| compound | space group | functional | result |
|---|---|---|---|
| anatase-type SnO2 | - | TM | unit cell volume (Z = 4) 166.6 Å³; volume per atom 13.89 Å³ |
| Ca4BiBr5 | P2/m | r2SCAN+rVV10 | cell volume (Z = 1) 323.5 Å³; volume per atom 32.35 Å³ |
| YOs2O6 (yttrium osmium oxide) | P2_1/m, No. 11 | r2SCAN | cell volume V 208.6 Å³; number of formula units Z 2 |
| Co2AuTe4 (cobalt gold telluride) | Fd-3m, No. 227 | r2SCAN | volume of the unit cell (56 atoms) 1300 Å³ |
| Sb2SiTe5 | I4/mmm, No. 139 | r2SCAN+rVV10 | unit cell volume (Z = 2) 470.4 Å³ |
| BiRuFe2O6 (bismuth ruthenium iron oxide) | R3, No. 146 | PET-OMat-S (machine-learned potential) | conventional cell volume (hexagonal axes, Z = 3) 359.0 Å³ |
| LuCoIr2B2 | Cmmm | r2SCAN | volume of the unit cell (Z = 2) 146.0 Å³; volume per atom 12.17 Å³ |
| Bi2ZnCl4 (bismuth zinc chloride) | R-3c, No. 167 | r2SCAN+rVV10 | cell volume (hexagonal axes) 3762 Å³; number of atoms in the cell 126; volume per atom 29.86 Å³ |
| LaLu3O6 (lanthanum lutetium oxide) | Cm, No. 8 | r2SCAN+D4 | unit cell volume 273.8 Å³; number of atoms in the cell 20 |
| BaLaV2O6 (barium lanthanum vanadium oxide) | P4/mmm, No. 123 | r2SCAN | unit-cell volume 120.1 Å³; number of atoms in the cell 10 |
| ZrTi5Te2 | P-4m2 | PBE | unit cell volume 147.0 Å³; number of formula units Z 1 |
| intermetallic Ta5V2 | R-3m, No. 166 | PET-OMat-S (machine-learned potential) | unit cell volume (hexagonal axes) 356.7 Å³; number of formula units Z 3 |
| Ag2ZnSiTe4 | I-42m, No. 121 | HSE06+D3 | cell volume V 456.2 Å³; number of atoms in the cell 16 |
| Cu6CrO8 (copper chromium oxide) | Fm-3m, No. 225 | r2SCAN+U | volume of the unit cell 736.2 Å³; number of atoms in the cell 60; volume per atom 12.27 Å³ |
| Be8HfNb3 | Fmmm | PBEsol | cell volume 563.3 Å³; number of formula units Z 4 |
| BaGa2Al | Pnma | r2SCAN | volume of the conventional unit cell (Z = 8) 796.2 Å³ |